DFT results

Formula, Symmetry, System, Functional, r2SCAN-calculated adhesion work of the interface with (0001) sapphire [J m⁻²]
HfTaRe2, Fm-3m, "partner: sapphire(0001), face: (0 0 1)", r2SCAN meta-GGA, 1.62